- CaLaCoCuGe2N2 (Pmm2): DFT (r2SCAN) (remark: the magnetic order is undecided) net moment 0.00 μB per atom
- U2(PO4)3 (Cc): r²SCAN+U mean Bader basin volume (U) 16.7 Å³, mean Bader basin volume (P) 2.8 Å³, mean Bader basin volume (O) 17.8 Å³
- Ca2LaAgSe4 (P2/m), conduction electrons: r²SCAN+SOC Seebeck coefficient at 300 K (doping 1e+18 per cm³) -491 μV/K, Seebeck coefficient at 300 K (doping 1e+19 per cm³) -296 μV/K, Seebeck coefficient at 300 K (doping 1e+20 per cm³) -124 μV/K, Seebeck coefficient at 300 K (doping 1e+21 per cm³) -18 μV/K
- Sr2Pt3ZnGa4 (P-4m2): DFT (r2SCAN) absorption of a small sphere in water (400 to 700 nm) 26 μm²/μm³, absorption of a small sphere in water (700 to 1350 nm) 5.0 μm²/μm³
- NbIr5 (Cmmm): DFT (r2SCAN) elastic constant (C44) 251 GPa, elastic constant (C55) 260 GPa, elastic constant (C66) 239 GPa
- Sc3Mg12Zr (P4/mmm): DFT (r2SCAN) interband ε2 (0.5 eV) 80, interband ε2 (0.75 eV) 42, interband ε2 (1 eV) 25, interband ε2 (1.25 eV) 20, interband ε2 (1.5 eV) 20, interband ε2 (2 eV) 16
- BiTaO4 (P-1): r²SCAN shifted to the HSE06 gap onset of direct absorption at 1 per μm 4.45 eV, theoretical onset above band gap 0.25 eV, onset of direct absorption at 10 per μm 4.76 eV, direct absorption at 589 nm 0.00 per μm, efficiency of an ideal solar cell 0.5 μm thick by direct absorption 0.0 %
- beta-PbO (Pbcm), at 4 GPa: DFT (LDA) mean electron mass 0.26 electron masses